{"formula": "Zr2CO", "sg": "#166", "xc": "DFT-r2SCAN", "Re(ε) at 633 nm": -3.4, "absorptive part ε2 of the complex permittivity for 633 nm light": 11}
{"formula": "Hf3NbPd2", "sg": "#123", "xc": "DFT-r2SCAN", "Re(ε) at 633 nm": -9.9, "absorptive part ε2 of the complex permittivity for 633 nm light": 15}
{"formula": "CaNi2GeAs", "sg": "#107", "xc": "DFT-r2SCAN", "Re(ε) at 633 nm": 1.8, "absorptive part ε2 of the complex permittivity for 633 nm light": 11}
{"formula": "Nb3Fe", "sg": "#223", "xc": "DFT-r2SCAN", "Re(ε) at 633 nm": -15, "absorptive part ε2 of the complex permittivity for 633 nm light": 32}
{"formula": "Sc3ZrCu4", "sg": "#123", "xc": "DFT-r2SCAN", "Re(ε) at 633 nm": -2.6, "absorptive part ε2 of the complex permittivity for 633 nm light": 9.1}